DFT results

Crystal; Symmetry; Case; Method; Remark; Result
orthorhombic Ba₄PtTi₂O₁₀; Cmce; at 300 K; DFT (r2SCAN); -; "lattice thermal conductivity along the a axis 2.3 W m⁻¹ K⁻¹; b-direction phonon thermal conductivity k_ph 1.4 W m⁻¹ K⁻¹; κ_L,c 2.0 W m⁻¹ K⁻¹"
Cu3PSe4; Pmn21; at 300 K; DFT (r2SCAN); -; "lattice thermal conductivity along the a axis 2.9 W m⁻¹ K⁻¹; b-direction phonon thermal conductivity k_ph 2.7 W m⁻¹ K⁻¹; κ_L,c 3.4 W m⁻¹ K⁻¹"
monoclinic AuSbO₄; Cc; at 600 K; DFT (r2SCAN); -; "lattice thermal conductivity along the a axis 3.5 W m⁻¹ K⁻¹; b-direction phonon thermal conductivity k_ph 3.0 W m⁻¹ K⁻¹; κ_L,c 5.7 W m⁻¹ K⁻¹"
tetragonal ErBi₂O₄Br; P4/mmm; at 600 K; DFT (r2SCAN); -; "lattice thermal conductivity along the a axis 4.3 W m⁻¹ K⁻¹; b-direction phonon thermal conductivity k_ph 4.3 W m⁻¹ K⁻¹; κ_L,c 0.77 W m⁻¹ K⁻¹"
Sc6IrO12; R-3; at 300 K; DFT (r2SCAN); -; "lattice thermal conductivity along the a axis 6.1 W m⁻¹ K⁻¹; b-direction phonon thermal conductivity k_ph 6.1 W m⁻¹ K⁻¹; κ_L,c 7.5 W m⁻¹ K⁻¹"
trigonal CdAlIO₆; P3̄1c; at 600 K; DFT (r2SCAN); -; "lattice thermal conductivity along the a axis 4.8 W m⁻¹ K⁻¹; b-direction phonon thermal conductivity k_ph 4.8 W m⁻¹ K⁻¹; κ_L,c 2.6 W m⁻¹ K⁻¹"
triclinic BaGa₂GeSe₆; P1; at 600 K; r2SCAN+rVV10; -; "lattice thermal conductivity along the a axis 0.47 W m⁻¹ K⁻¹; b-direction phonon thermal conductivity k_ph 0.48 W m⁻¹ K⁻¹; κ_L,c 0.45 W m⁻¹ K⁻¹"
pyrochlore Nd₂Pt₂O₇; -; at 300 K; DFT (r2SCAN); -; "lattice heat conductivity 15 W m⁻¹ K⁻¹; κ_L (isotopically pure) 15 W m⁻¹ K⁻¹; lattice thermal conductivity κ_L for 100 nm grains 6.1 W m⁻¹ K⁻¹; thermal diffusivity of the lattice 6.0 mm²/s; constant-volume heat capacity 2.47 MJ/(m³ K); heat-capacity-weighted relative anharmonic linewidth (% of phonon frequency) 1.4"
trigonal MnRhTeO₆; P3̄1c; at 300 K; r2SCAN+U; "metallic, and in good metals electrons carry most of the heat; the lattice part leaves out scattering by electrons, so may be too high"; "lattice heat conductivity 10 W m⁻¹ K⁻¹; κ_L (isotopically pure) 10 W m⁻¹ K⁻¹; lattice thermal conductivity κ_L for 100 nm grains 6.6 W m⁻¹ K⁻¹; thermal diffusivity of the lattice 3.8 mm²/s; constant-volume heat capacity 2.73 MJ/(m³ K); heat-capacity-weighted relative anharmonic linewidth (% of phonon frequency) 1.2"
tetragonal BiCrGeO₆; P4₂nm; at 600 K; r2SCAN+U; -; "lattice heat conductivity 7.1 W m⁻¹ K⁻¹; κ_L (isotopically pure) 7.1 W m⁻¹ K⁻¹; lattice thermal conductivity κ_L for 100 nm grains 4.9 W m⁻¹ K⁻¹; thermal diffusivity of the lattice 2.0 mm²/s; constant-volume heat capacity 3.47 MJ/(m³ K); heat-capacity-weighted relative anharmonic linewidth (% of phonon frequency) 2.5"
tetragonal Ba₂MgSi₂O₇; P4̄2₁m; at 600 K; DFT (r2SCAN); -; "lattice thermal conductivity along the a axis 2.4 W m⁻¹ K⁻¹; b-direction phonon thermal conductivity k_ph 2.4 W m⁻¹ K⁻¹; κ_L,c 1.5 W m⁻¹ K⁻¹"
orthorhombic Sr₂SnS₄; Ama2; at 300 K; r2SCAN+rVV10; -; "lattice heat conductivity 0.69 W m⁻¹ K⁻¹; κ_L (isotopically pure) 0.69 W m⁻¹ K⁻¹; lattice thermal conductivity κ_L for 100 nm grains 0.60 W m⁻¹ K⁻¹; thermal diffusivity of the lattice 0.48 mm²/s; constant-volume heat capacity 1.44 MJ/(m³ K); heat-capacity-weighted relative anharmonic linewidth (% of phonon frequency) 4.1"
monoclinic Cu₂Al₆O₅(BO₃)₄; Cm; at 300 K; DFT (r2SCAN); -; "lattice thermal conductivity along the a axis 2.7 W m⁻¹ K⁻¹; b-direction phonon thermal conductivity k_ph 3.4 W m⁻¹ K⁻¹; κ_L,c 2.6 W m⁻¹ K⁻¹"
trigonal YSiBO₅; P3₁; at 600 K; DFT (r2SCAN); -; "lattice heat conductivity 2.4 W m⁻¹ K⁻¹; κ_L (isotopically pure) 2.4 W m⁻¹ K⁻¹; lattice thermal conductivity κ_L for 100 nm grains 2.2 W m⁻¹ K⁻¹; thermal diffusivity of the lattice 0.72 mm²/s; constant-volume heat capacity 3.35 MJ/(m³ K); heat-capacity-weighted relative anharmonic linewidth (% of phonon frequency) 3.6"
monoclinic Ba₂AsP; Cm; at 300 K; r2SCAN+rVV10; -; "lattice thermal conductivity along the a axis 3.2 W m⁻¹ K⁻¹; b-direction phonon thermal conductivity k_ph 3.1 W m⁻¹ K⁻¹; κ_L,c 2.1 W m⁻¹ K⁻¹"
monoclinic NiCr₂S₄; C2/m; at 300 K; DFT (r2SCAN); -; "lattice thermal conductivity along the a axis 4.6 W m⁻¹ K⁻¹; b-direction phonon thermal conductivity k_ph 7.9 W m⁻¹ K⁻¹; κ_L,c 6.1 W m⁻¹ K⁻¹"